Computed values

Compound, Symmetry, Functional, Result
RbNaCu6S4, P-3m1, r²SCAN, volume of the conventional unit cell 274.2 Å³; number of atoms in the cell 12; volume per atom 22.85 Å³
WGeSi, "C2/m, No. 12", PBEsol, unit cell volume 169.5 Å³; number of atoms in the cell 12
PdSi, "P2_13, No. 198", PBE, unit cell volume (8 atoms) 116.5 Å³
Ga2Mg2CaN4, "Cm, No. 8", r²SCAN, unit cell volume 224.6 Å³; number of atoms in the cell 18; volume per atom 12.48 Å³
AlCr2MoC2, "P6_3/mmc, No. 194", PET-OMat-S (machine-learned potential), volume of the conventional unit cell 134.1 Å³; number of atoms in the cell 12
beta-Sn, "I4_1/amd, No. 141", rev-vdW-DF2, conventional cell volume (4 atoms) 118.3 Å³; volume per atom 29.57 Å³
TiZrSi2O8, "P3, No. 143", PBE, unit cell volume 238.2 Å³; number of atoms in the cell 12
Sn5Si3, "P-43m, No. 215", PBEsol, volume of the unit cell 230.3 Å³; number of atoms in the cell 8
PdCaF6, "Fm-3m, No. 225", r2SCAN+SOC, cell volume V (32 atoms) 568.5 Å³
Li3As, "P6/mmm, No. 191", PBE, unit cell volume (Z = 1) 87.80 Å³
CaCoRuSi2, I-4m2, r²SCAN, unit cell volume 159.0 Å³; number of formula units Z 2; volume per atom 15.90 Å³
W4Se5S3, Cm, r2SCAN+D3(BJ), cell volume 470.5 Å³; number of formula units Z 2
SnHgAg2Se2S2, "C2, No. 5", r2SCAN+rVV10, volume of the unit cell 411.7 Å³; number of formula units Z 2
HgCdZn2Ti9N8, P3m1, r²SCAN, conventional cell volume 241.3 Å³; number of atoms in the cell 21
Fe2CuCaO5, "P2_1/m, No. 11", r²SCAN, cell volume 188.6 Å³; number of atoms in the cell 18; volume per atom 10.48 Å³
La2Se3, "P2_1/m, No. 11", r2SCAN+rVV10, unit cell volume (Z = 2) 302.3 Å³
PbPdCl6, "R-3m, No. 166", r²SCAN, conventional cell volume (hexagonal axes) 689.3 Å³; number of atoms in the cell 24; volume per atom 28.72 Å³
Pd2Mo, "R-3m, No. 166", MACE-MPA-0 (machine-learned potential), "volume of the conventional unit cell (hexagonal axes, 9 atoms) 136.9 Å³"
GaBNSb, "Pmn2_1, No. 31", MACE-MPA-0 (machine-learned potential), cell volume 122.8 Å³; number of atoms in the cell 8; volume per atom 15.35 Å³
Al2LaCaSi2, "P-3m1, No. 164", HSE06, cell volume V (6 atoms) 135.4 Å³
PdTe2, "C2/m, No. 12", SevenNet-l3i5 (machine-learned potential), cell volume V 151.7 Å³; number of formula units Z 2
Ni5PdFeMn, "P4/mmm, No. 123", PET-OMat-S (machine-learned potential), unit cell volume 94.07 Å³; number of formula units Z 1
Pb4C3Ge, "Amm2, No. 38", PBEsol, volume of the conventional unit cell (16 atoms) 342.5 Å³
Rh3Ir, "Pmmm, No. 47", r2SCAN+SOC, cell volume (Z = 1) 55.39 Å³